First-principles data

DFT (r2SCAN) run on hexagonal Fr2LaF6 in #189 finished: total spin moment = 1.00 μB per formula unit
DFT (LDA) run on cubic NbMn2Al in #225 finished: total spin moment = 1.94 μB per formula unit
DFT (r2SCAN) run on Co3Cu in P4/mmm (remark: another spin order may be lower) finished: total spin moment = 5.30 μB per formula unit
r²SCAN+U run on Au3Cr2F12 in P-31m finished: total spin moment = 3.00 μB per formula unit
DFT (r2SCAN) run on zinc-blende LiI in #216 finished: total spin moment = 0.00 μB per formula unit
r²SCAN0 run on B2 HfRu finished: total spin moment = 0.00 μB per formula unit
r²SCAN+rVV10 run on orthorhombic CsDyW2O8 in #49 (remark: 4f moments left out) finished: total spin moment = 0.00 μB per formula unit
DFT (LDA) run on monoclinic Ni3Fe4 in #12 (remark: another spin order may be lower) finished: total spin moment = 10.86 μB per formula unit
DFT (PBE) run on cubic MoIr3Al4 in #229 finished: total spin moment = 0.00 μB per formula unit
r²SCAN+rVV10 run on cubic Cs3GdF6 in #206 (remark: the magnetic order is undecided) finished: total spin moment = 7.0 μB per formula unit
r²SCAN+U run on orthorhombic TlCrO3 in #62 finished: total spin moment = 0.00 μB per formula unit
DFT (r2SCAN) run on Sr2Y2CP2 in P63/mmc finished: total spin moment = 0.00 μB per formula unit
DFT (r2SCAN) run on orthorhombic NaIrB in #69 finished: total spin moment = 0.00 μB per formula unit
DFT (PBE) run on tetragonal ThPdAg in #139 finished: total spin moment = 0.00 μB per formula unit
r²SCANh run on BaZn(CO3)2 in I-42d finished: total spin moment = 0.00 μB per formula unit
DFT (PBEsol) run on tetragonal WFe2Ni in #139 (remark: another spin order may be lower) finished: total spin moment = 2.69 μB per formula unit